First-principles data

According to r2SCAN+rVV10, Ba2Bi2O5(100) covered by Rh2P(100) has a smallest cross-interface atomic separation of 2.03 angstrom and a potential step due to the interface dipole of 1.39 eV.
According to G0W0+BSE, HfZr2TiO8 (space group I-42m) (-1% biaxial strain in the (001) plane) has a binding energy E_bind of the lowest momentum-direct exciton of 0.675 eV, an E_X (lowest bright state) of 5.270 eV and a refractive index at 589 nm including excitonic effects of 2.268.
According to HSE06+D3, Ta2NbSe6H3 (space group Cm) has a maximum zone-centre phonon frequency ω_max of the modelled cell of 1356 cm-1 and a ΔE_mix vs. R3m TaSe2H and R3m NbSe2H of -0.967 meV/atom.
According to GGA-PBEsol, Al8P5Sb3 (space group Pm) has a mean atomic volume of 23.3 Å^3/atom.
According to r²SCAN, HfTiTe4 (space group Imma) has a lattice parameter a of 7.944 angstrom, a b lattice parameter of 8.089 angstrom, a lattice parameter c of 11.32 angstrom, a density of 6.730 g/cm^3, an average nearest-neighbor distance of 2.818 angstrom and a closest atom–atom distance of 2.803 angstrom.
According to r2SCAN+rVV10, ZrSeS (space group P6_3mc) has a nearest-neighbour bond length d(Zr–S) of 2.56 angstrom and a nearest-neighbour bond length d(Zr–Se) of 2.70 angstrom.
According to r2SCAN+rVV10, C8H20N6NiS2 (space group P-1) has a shear modulus of 5.9 GPa, a Young's modulus of 15.8 GPa, a negative ratio of transverse to axial strain of 0.33, a density of 1.66 g/cm^3, a bulk modulus B of 14.4 GPa and an A^U of 11.
According to r2SCAN+rVV10 with HSE06 band edges, Cl on S's site in Se2S (space group C2) has a zero-phonon line energy E_ZPL for capture of a hole by the defect with charge -1 of 1.18 eV, an E_rel (h⁺ capture at q = -1) of 0.46 eV, an E_em (radiative h⁺ capture, initial charge -1) of 0.72 eV and an emission FWHM at 300 K for hole capture in charge state -1 of 0.37 eV.
At the r²SCAN level, Y3Ni7B2 (space group R-3m) shows an average QTAIM charge of Y of 1.54 e, an average QTAIM charge of Ni of -0.56 e and an average QTAIM charge of B of -0.36 e.
According to r2SCAN+rVV10 with HSE06 band edges, a selenium-on-molybdenum antisite in W7MoSe16 (space group P-6m2) has a number of unpaired electrons per defect of charge +1 of 1, a number of unpaired electrons per defect of charge 0 of 0.00, a number of unpaired electrons per defect of charge -1 of 1 and a number of unpaired electrons per defect of charge -2 of 0.00.
According to r²SCAN, LaMg2InSn (space group I4mm) has an average QTAIM charge of La of 1.41 e, an average QTAIM charge of Mg of 1.43 e, an average QTAIM charge of In of -2.10 e and an average QTAIM charge of Sn of -2.16 e.
According to GW (G₀W₀@r2SCAN), As2Se2S (space group C2/m) has a calculated smallest direct gap of 1.28 eV, a quasiparticle residue at the top of the valence band of 0.75, a quasiparticle weight at the conduction band minimum of 0.77, a calculated band gap including spin-orbit coupling of 1.11 eV and a calculated lowest direct bandgap including spin-orbit interaction of 1.25 eV. As measured, As2Se2S (amorphous) has an optical gap of 1.62 eV (298 K, photon energy where absorption coefficient is about 8 cm-1, optical transmission).
According to GGA-PBEsol, In3Al2AsSb4 (space group C2) has a strong-absorption edge at α = 10 × 10⁴ cm⁻¹ of 1.510 eV, a reflectivity R(λ = 589 nm) of 42.77 %, a refractive index at a wavelength of 589 nm of 3.922, an imaginary refractive index (589 nm) of 1.786, a refractive index at a wavelength of 193 nm of 0.713 and an imaginary refractive index (193 nm) of 2.119.
At the r²SCAN level, La5Sn11 (space group Immm) shows a mean atomic volume of 29.6 Å^3/atom.
At the r²SCAN level, a neutral Zr vacancy in YZr2Ga9 (space group P4/mmm) (24-atom cell) (remark: doubtful) shows a mean density of states in a window of roughly ±0.4 eV centred on E_F of 0.351 states/eV per atom.
According to r2SCAN with HSE06 band edges, Pb vacancy in PbTi3O7 (space group P21/m) has a number of unpaired electrons per defect of charge -1 of 1 and a number of unpaired electrons per defect of charge -2 of 0.00.
According to r2SCAN with spin–orbit coupling, hole transport in Ge3Si2O(PO4)6 (space group P-31c) (remark: The holes are so heavy that they may hop rather than move in bands, which the calculation assumes) has a thermoelectric power at 900 K and a carrier density of 1e+18 cm⁻³ of 816 uV/K, a thermoelectric power at 900 K and a carrier density of 1e+19 cm⁻³ of 617 uV/K, a thermoelectric power at 900 K and a carrier density of 1e+20 cm⁻³ of 419 uV/K and a thermoelectric power at 900 K and a carrier density of 1e+21 cm⁻³ of 220 uV/K.
According to r²SCAN, Ti2Ni2Pd (space group P4/mbm) has a Bader volume averaged over Ti sites of 9.6 Å3, a Bader volume averaged over Ni sites of 14.7 Å3 and a Bader volume averaged over Pd sites of 18.9 Å3.
According to r2SCAN with HSE06 band edges, the oxygen self-interstitial in (H3O)LiSO4 (space group Pna2_1) (at the defect's most favorable μ limit) has a midgap formation energy of 1.84 eV.
At the r2SCAN+rVV10 level, sulvanite Cu3NbTe4 shows a mean atomic volume of 25.8 Å^3/atom.
According to GGA-PBEsol, Zr2TiBi (space group Cmcm) (uniaxial strain ε = -2.25% along [001]) has a mean density of states in a window of roughly ±0.2 eV centred on E_F of 1.115 states/eV per atom, a strain energy per atom of 2.054 meV/atom and a uniaxial stress (tension positive) of -1.033 GPa.
According to r2SCAN+D4, BaSrCu2S2F2 (space group P4mm) (+1.2% [110]/[001] shear strain) has a lowest q = 0 optical phonon frequency ν_opt (minus sign if imaginary) of 60.66 cm-1, an ε_∞ (isotropic average) of 5.021 and a mean long-wavelength refractive index of 2.241.
At the PET-OMAD-S (machine-learned potential) level, Sr2RuH6 (space group Fm-3m) shows a longitudinal wave speed c_L in a polycrystal of 4.479 km s⁻¹, a polycrystalline transverse sound velocity of 2.613 km s⁻¹ and a Debye temperature from elastic wave velocities of 378.9 K.
At the r2SCAN+rVV10 level, CuInS2(101) covered by BaZnOS(010) shows a work of separation of 0.774 J/m², a smallest cross-interface atomic separation of 2.56 angstrom and a potential step due to the interface dipole of -1.15 eV.